Calculated properties

When DyTaO4 (No. 13) (600 K) is calculated with DFT (r2SCAN), the lattice thermal conductivity κL is 3.7 W m-1 K-1, the κL (isotopically pure) is 3.7 W m-1 K-1, the κph with boundary scattering for 100 nm grains is 3.0 W m-1 K-1, the phononic thermal diffusivity is 1.2 mm²/s, the isochoric heat capacity per unit volume is 3.13 MJ/(m³ K) and the mode-heat-capacity-weighted average anharmonic linewidth as a percentage of frequency is 4.2.
When amorphous AsSbTe (atomic ratio As:Sb:Te = 13:28:59) is calculated with r2SCAN with HSE06's shift (remark: a learned potential made the glass), the index of refraction (n) for 1550 nm light is 4.830.
When Rb3VSeTe3 (No. 160) is calculated with hybrid DFT (HSE06), the electron effective mass m* is 1.22 mₑ.
We ran DFT (r2SCAN) on Sr3Pd3In8 (No. 71) and found that its ratio of absorption cross-section to particle volume for a small sphere suspended in water at wavelengths of 400 to 700 nm is 16 μm²/μm³ and its ratio of absorption cross-section to particle volume for a small sphere suspended in water at wavelengths of 700 to 1350 nm is 4.6 μm²/μm³.